First-principles data

- Tl2K [No. 227], compare: structure: RPBE against the same structure ΔE (RPBE) relative to the lower-lying structure in the trial report 31 meV atom⁻¹
- anatase titanium dioxide [No. 141]: GFN1-xTB (tight binding) (remark: doubtful) me* 1.04 mₑ [measured: electron mass = 1 m_e (anatase, single crystal)]
- L12 scandium trialuminide: GGA-PBEsol volume 17 Å^3/atom
- Sn2Sr3O3Te3 [No. 160]: r²SCAN volume 26 Å^3/atom
- Ga2Pd3La [No. 183]: r²SCAN volume 18 Å^3/atom
- RuCoCl6 [No. 5]: r2SCAN+U theoretical direct band gap 0.15 eV
- NaFeI2F2 [I4122]: r2SCAN+U maximum local magnetic moment 3.66 μB, volume magnetization μ0M 0.00 T, magnetic energy difference ΔE = E_other − EFM (lowest-energy other order) -28 meV per magnetic atom
- WBaRa2O6 [No. 12]: r²SCAN total magnetic moment per atom 0.0 μB per atom
- RuCaB4 [No. 65]: r²SCAN total magnetic moment per atom 0.0 μB per atom
- AlSrSiH [No. 156]: LDA volume 18 Å^3/atom
- CuRbSe [No. 129]: r²SCAN total magnetic moment per atom 0.0 μB per atom
- Ti2CIn [P63/mmc]: PET-MAD-S 1.6 (machine-learned potential) volume 15 Å^3/atom
- CoTlS2 [No. 166]: HSE theoretical VBM–CBM gap 0.0 eV
- Ga4ThCa [No. 191]: GGA-PBEsol formation enthalpy -0.6 eV per atom
- AuBI4 [No. 112]: r2SCAN+rVV10 volume 35 Å^3/atom
- LiRb3O2 [No. 224]: r2SCAN+rVV10 me* 0.40 mₑ
- ThTl2Po3 [C2/m]: r2SCAN+rVV10 B0 30 GPa
- NbHfN [No. 156]: r²SCAN room-temperature resistivity 34 μΩ cm
- SmTlSe2 [No. 166]: r2SCAN+rVV10 me* 0.72 mₑ
- Mo2ZnLi2N4 [No. 160]: GGA-PBEsol formation enthalpy -0.6 eV per atom
- PdBaP2 [No. 139], spin-restricted: r²SCAN B0 60 GPa
- SnSSe [No. 11], two-dimensional crystal, 1-layer slab: PBE+D3(BJ) cleaving energy 0.3 J m⁻²
- BiCs2ClF4 [No. 38]: r²SCAN theoretical VBM–CBM gap 4.2 eV
- BaTh2Se5 [I4/mcm]: HSE06+D3 total magnetic moment per atom 0.0 μB per atom
- C [Fd-3m], +0.8% uniaxial strain along [001]: GFN1-xTB (tight binding) theoretical minimum direct energy gap 5.916 eV [measured: unstrained C (diamond, Fd-3m): smallest direct gap = 7.3 eV (298 K)]
- magnesium orthosilicate [No. 227]: GGA-PBE calculated density 3.45 g/cm^3, decomposition energy ΔEd (compound minus competing phases) 75 meV atom⁻¹, cohesive energy per atom 5.60 eV per atom [measured: density = 3.548 g/cm³ (γ-spinel)]
- IrO3 [R-3c]: r²SCAN B0 131 GPa
- RuMoSi4 [P4/mmm]: GGA-PBE mean density of states in a window of roughly ±0.2 eV centred on EF 0.318 states/eV per atom
- Ni2LaSbO6 [No. 176], compare: mixture: GGA-PBE DFT-PBE atomic volume 13.68 Å^3/atom, formation energy (DFT-PBE) -1.645 eV per atom, maximum atomic magnetic moment (PBE) 1.51 μB
- WTa2B5 [No. 63]: GGA-PBE calculated density 13.06 g/cm^3, decomposition energy ΔEd (compound minus competing phases) 5 meV atom⁻¹, cohesive energy per atom 7.58 eV per atom, DOS at the Fermi level 0.31 per eV per atom
- HfTiGe2Si2 [F222]: GGA-PBE mean density of states in a window of roughly ±0.2 eV centred on EF 0.349 states/eV per atom
- HoAu4 [P21/m]: GGA-PBE B0 112 GPa